Simulation summary

| compound | space group | theory | remark | result |
|---|---|---|---|---|
| CuRhLa | Imma, orthorhombic | DFT-r2SCAN | - | main component Vzz of the EFG tensor at Cu -4.83 ×10²¹ V/m²; asymmetry parameter of the electric field gradient at Cu 0.75; magnitude of the Cu quadrupole coupling constant 25.7 MHz; highest Cu NQR frequency 14.0 MHz |
| BaAs2F12 | P1, triclinic | r2SCAN+rVV10 | - | atomic volume 14.1 A^3/atom |
| VHfGe | P4/nmm, tetragonal | DFT-r2SCAN | without LO-TO splitting | highest optical phonon frequency at Γ 315 cm⁻¹ |
| ordered MnSb0.25As0.75 | P-6m2, hexagonal | DFT-r2SCAN | - | bulk modulus K 63 GPa |